Computed values

Ti2AuN in R-3m / r2SCAN / bulk modulus B 189 GPa
MgCd3Zn2Se6 in P3m1 / r2SCAN / density 5.074 g/cm3 / mean nearest-neighbour distance 2.542 Å / a 4.194 Å / lattice parameter c 20.76 Å / mean distance d_avg of the 4 nearest atoms from the Se site 2.579 Å
Na4FeIn3O8 in R-3m / r2SCAN+U shifted to the HSE06 gap / n∞ 1.89 / ε∞ 3.58 / index of refraction at 589 nm 1.94 / long-wavelength birefringence 0.104 / optical anisotropy Δn (589 nm) 0.118 / Abbe number 24
SrCaMg2Si2 in P-3m1 / r2SCAN / ρλ product along the least favorable axis 108 ×10⁻¹⁶ Ω m²